Computed values

According to DFT-HSE06, monoclinic FeCo3Sr6O12 (space group C2) (remark: In HSE06's run a moment on Co fell from 1.80 to 0.01 μB. In many like cases that we examined, a state that kept its moment lay lower in HSE06, so this gap may be a higher state's, and far off) has a largest unsigned sphere-projected magnetic moment among iron sites of 3.92 μB, a largest unsigned sphere-projected magnetic moment among cobalt sites of 2.97 μB and a largest unsigned sphere-projected magnetic moment among oxygen sites of 0.20 μB. According to DFT-r2SCAN, tetragonal MoRuScO6 (space group P4_2nm) has a maximum on-site magnetic moment of 0.70 μB, a magnetisation μ0M of 0.11 T, a Fermi-level spin polarization magnitude of 100 % and a lowest energy among non-FM spin configurations, referenced to FM of 24 meV per magnetic atom. According to r²SCAN+rVV10 with HSE06 band edges, GaSe (0001) [P6_3/mmc] contacted by B2 VTc (111) (remark: this method failed a lab check: a barrier's change between two metals on one substrate) has an Ec − EF at the interface of 0.758 eV and an EF − Ev at the interface of 1.04 eV. According to DFT-r2SCAN, monoclinic KZrF5·H2O (space group P2_1/c) has an E_hull of 1 meV/atom, a cohesive energy per atom of 4.85 eV/atom and a mass density of 3.23 g/cm³. At the DFT-HSE06 level, tetragonal Si3GeSn2 (space group I-4m2) (biaxial ε∥ = +2%, (001) plane) shows a calculated lowest direct bandgap of 0.580 eV. According to DFT-r2SCAN, hexagonal Ni2Mg (space group P6_3/mmc) has a 400–700 nm absorption cross section per volume of a sphere in water in the small-particle limit of 20 μm²/μm³ and a 700–1350 nm absorption cross section per volume of a sphere in water in the small-particle limit of 4.7 μm²/μm³. At the DFT-r2SCAN level, tetragonal Rh3MgLa2P4 (space group P-4m2) shows a density of states at the Fermi energy of 0.34 per eV per atom. At the r²SCAN+rVV10 level, C30H20Cu4N2O16 (space group P-1) shows a shear modulus μ of 14.2 GPa, an elastic modulus (E) of 37.3 GPa, a Poisson's coefficient ν of 0.31, a mass density of 2.07 g/cm³, a K of 26.8 GPa and a universal anisotropy index A^U of 8.5.